| Compound | Symmetry | Theory | Crystal density [g/cc] | Mean nearest-neighbor separation [Å] | a-axis lattice constant [Å] | Unit-cell parameter b [Å] | Lattice parameter c [Å] | Conventional unit cell angle β [deg] |
|---|---|---|---|---|---|---|---|---|
| Co3RuNi4Si4 | Cm | r²SCAN | 7.800 | 2.302 | 10.28 | 7.399 | 8.681 | 126.3 |